Simulation summary

| Compound | Symmetry | Case | Functional | Remark | Result |
|---|---|---|---|---|---|
| CoSi$_{2}$/InGaP$_{2}$(110) Schottky contact | - | - | r2SCAN meta-GGA | - | interface energy 1.43 J m⁻² |
| tetragonal SrZn$_{6}$Si$_{2}$ | P4/mmm | - | r2SCAN meta-GGA | - | nearest-neighbour Zn–Si distance 2.51 angstrom; smallest zinc–zinc separation d$_{min}$ 2.71 angstrom; nearest-neighbour Sr–Si distance 3.18 angstrom |
| cubic AgSe$_{2}$ | Pa-3 | - | r²SCAN+rVV10 | - | V/N 22.6 Å³/atom |
| Ta4Ni3B2 | P-62m | - | r2SCAN meta-GGA | the magnetic order is undecided | highest magnetic moment on any atom 0.11 Bohr magnetons; magnetization 0.05 T; absolute spin polarisation at the Fermi level 7 %; energy gain of the FM state over the most stable alternative spin configuration 0.0 meV per magnetic atom |
| Ga4Cr2O9 | P-3c1 | - | r²SCAN+U | - | net magnetization 0.00 μB per atom |
| orthorhombic Mg$_{2}$Ir$_{3}$Sn | Cmmm | - | r2SCAN meta-GGA | - | CIE L* 76; colour parameter a* 1; CIELAB b* 3; colour coordinate C* (CIELAB) 3 |
| Ni3AlSn | C2/m | - | r2SCAN meta-GGA | - | E$_{f}$ -0.38 eV/atom |
| orthorhombic Zn$_{2}$Pd$_{3}$Pt$_{3}$ | Pmmm | - | AM05 | - | density of states within about 0.2 eV of the Fermi energy 1.054 states/eV per atom |
| triclinic Er$_{5}$V$_{2}$O$_{12}$ | P-1 | - | r²SCAN+U | - | mean combined spin moment of each V atom and the polarization it induces 0.50 Bohr magnetons |
| ZnTe | - | nitrogen–vacancy complex ($\mathrm{N_{Te}}$–$\mathrm{V_{Te}}$) | HSE06 hybrid DFT | the host may rearrange around N_Te–v_Te(-1); N_Te–v_Te can rearrange into a lower defect | net magnetic moment of the defect with charge -1 0 Bohr magnetons |
| scheelite-type LiBiF$_{4}$ | - | electrons | r²SCAN with spin–orbit coupling | The electrons are so heavy that they may hop rather than move in bands, which the calculation assumes | thermopower S with 1e+18 carriers/cm³ at 300 K -767 μV K⁻¹; thermopower S with 1e+19 carriers/cm³ at 300 K -568 μV K⁻¹; thermopower S with 1e+20 carriers/cm³ at 300 K -370 μV K⁻¹; thermopower S with 1e+21 carriers/cm³ at 300 K -174 μV K⁻¹ |
| Au(001) deposited on LaOBr(001) (matlockite structure) | - | - | r²SCAN+rVV10 | - | vertical distance across the interface 2.98 angstrom |
| Sc4In2O9 | P-3c1 | interstitial H | DD-RSH-CAM | - | E(+/−) - E$_{VBM}$ 5.04 eV; E$_{CBM}$ - E(+/−) 1.47 eV |
| BaHgAsH | P4/nmm | - | DFT (PBEsol) | - | E$_{f}$ -0.54 eV/atom |
| rhombohedral Na$_{3}$ZnIn$_{3}$Cl$_{8}$ | R-3m | - | r²SCAN+rVV10 shifted to the HSE06 gap | - | n$_{o}$(589 nm) 2.00; refractive index along the c axis at 589 nm 2.02 |
| orthorhombic V$_{4}$SiC$_{2}$(001) | Cmcm | outermost layer VSi, subsurface V and, on the other side, outermost layer V, subsurface C | r2SCAN meta-GGA | - | surface energy averaged over both terminations 2.61 J m⁻²; average isotropic surface stress (positive = tensile) 3.2 N/m |